DFT results

Task: estimate the HSE result for AlOSr3 (Pm-3m).
Answer: unit cell volume 138.2 Å³, number of formula units Z 1 and volume per atom 27.63 Å³

Task: estimate the r²SCAN+rVV10 result for scheelite F4LiY.
Answer: unit cell volume 282.0 Å³, number of atoms in the cell 24 and volume per atom 11.75 Å³

Q: What does r²SCAN give for Pd6SnTa (P4/mmm)?
A: The unit cell volume is 125.0 Å³ and the number of atoms in the cell is 8.

Task: estimate the r²SCAN result for Hf2AgCu (P4mm).
Answer: unit cell volume 72.09 Å³ and number of formula units Z 1

Task: estimate the HSE result for Cu4MnTe4 (I-42m).
Answer: unit cell volume 431.0 Å³, number of formula units Z 2 and volume per atom 23.95 Å³

Q: What does PET-OMat-S (machine-learned potential) give for Ca2CuO3 (Immm)?
A: The unit cell volume (12 atoms) is 153.5 Å³ and the volume per atom is 12.79 Å³.

Q: What does HSE06+D3(BJ) give for HfMoSe4 (Cm)?
A: The unit cell volume is 247.9 Å³ and the number of atoms in the cell is 12.

Task: estimate the r²SCAN result for Ca2Cu3Ga (Cm).
Answer: unit cell volume 226.1 Å³ and number of formula units Z 2

Task: estimate the GGA-PBEsol result for Ca2ClCs2F3H2 (Fmmm).
Answer: unit cell volume (Z = 4) 823.8 Å³ and volume per atom 20.60 Å³

Task: estimate the r²SCAN result for BaTiTeO6 (P-31c).
Answer: unit cell volume (Z = 2) 272.0 Å³

Task: estimate the r²SCAN result for Si3Sn (P-6m2).
Answer: unit cell volume 187.5 Å³, number of formula units Z 2 and volume per atom 23.44 Å³

Q: What does GGA-PBEsol give for Hg2MgSe4Zn (P-4m2)?
A: The unit cell volume (8 atoms) is 212.0 Å³ and the volume per atom is 26.50 Å³.